Computed values

compound  space group  theory  result
ZnBaSi  P63/mmc, No. 194  r2SCAN meta-GGA  unit cell volume 321.7 Å³; number of atoms in the cell 12
Ge2Sb2Se5  P-3m1  r²SCAN+rVV10  unit cell volume (Z = 1) 224.0 Å³
W2NbCN2  Imm2  r²SCAN+SOC  unit cell volume (Z = 4) 268.0 Å³
C49 titanium digermanide  -  DFT (PBEsol)  unit cell volume (Z = 4) 188.3 Å³; volume per atom 15.69 Å³
Co8Ta3Ti  P3m1, No. 156  MACE-MPA-0 (machine-learned potential)  unit cell volume (12 atoms) 152.1 Å³; volume per atom 12.67 Å³
SbTaP2I2  P-6m2, No. 187  DFT-LDA  unit cell volume 155.3 Å³; number of atoms in the cell 6
Hf3La4O12  R-3, No. 148  DFT (PBE)  unit cell volume (hexagonal axes) 785.7 Å³; number of formula units Z 3
wurtzite CdSe  P63mc  DFT-LDA  unit cell volume 111.0 Å³; number of formula units Z 2
L12 PdCu3  Pm-3m  r2SCAN meta-GGA  unit cell volume (Z = 1) 49.56 Å³
NiPt4  I4/m, No. 87  r2SCAN meta-GGA  unit cell volume 145.4 Å³; number of formula units Z 2
Sc4Te2Se  R-3m, No. 166  DFT (PBEsol)  unit cell volume (hexagonal axes, Z = 3) 493.7 Å³; volume per atom 23.51 Å³
zirconium(IV) oxide  C2/m, No. 12  PET-MAD-S 1.6+D3(BJ) (machine-learned potential)  unit cell volume (Z = 8) 354.1 Å³; volume per atom 14.75 Å³